Calculated properties

Ta2LiNaS4 in No. 164 | mBEEF | conventional cell volume (8 atoms): 130.9 Å³ | volume per atom: 16.36 Å³
InSc2 in No. 194 | PBE | unit cell volume (6 atoms): 138.6 Å³
ZnVC in No. 10 | r²SCAN | conventional cell volume: 842.4 Å³ | number of atoms in the cell: 78 | volume per atom: 10.80 Å³
ordered GaAs0.8Sb0.2 in No. 8 | GFN1-xTB (tight binding) | unit cell volume (20 atoms): 500.1 Å³
MoWTaP3 in No. 156 | PBEsol | volume of the conventional unit cell: 87.56 Å³ | number of atoms in the cell: 6
In4Ca3O9 in No. 155 | SevenNet-l3i5 (machine-learned potential) | volume of the unit cell (hexagonal axes): 686.3 Å³ | number of atoms in the cell: 48
RbCsGeBr2Cl2 in No. 107 | PET-MAD-S 1.6 (machine-learned potential) | conventional cell volume (14 atoms): 508.2 Å³
full-Heusler Ni2MnSb | LDA | cell volume: 208.0 Å³ | number of formula units Z: 4 | volume per atom: 13.00 Å³
Ti4HfCN4 in No. 44 | PET-MAD-S 1.6 (machine-learned potential) | unit cell volume (Z = 2): 203.3 Å³
scheelite-type calcium selenate | PET-OMAD-S+D3(BJ) (machine-learned potential) | unit-cell volume: 287.2 Å³ | number of atoms in the cell: 24
Sc4GeN3 in No. 194 | r2SCAN+rVV10 | unit cell volume: 211.5 Å³ | number of atoms in the cell: 16
In4CuNi in No. 123 | PBEsol | unit cell volume: 118.3 Å³ | number of atoms in the cell: 6